First-principles data

Within GGA-PBEsol, orthorhombic Ag2Au3 (Immm) is found to have a unit cell volume of 168.2 Å³, a number of formula units Z of 2 and a volume per atom of 16.82 Å³.

Within r2SCANh, Pb3Bi(PO4)3 (Cc) is found to have a cell volume of 1125 Å³, a number of formula units Z of 4 and a volume per atom of 14.80 Å³.

Within r²SCAN, rhombohedral Pt3Co2 (R-3m) is found to have a unit-cell volume (hexagonal axes, 15 atoms) of 207.8 Å³ and a volume per atom of 13.85 Å³.

tetragonal ZnRuMo (P4/mmm) was studied in r²SCAN, where its volume of the unit cell equals 85.74 Å³ and its number of formula units Z equals 2.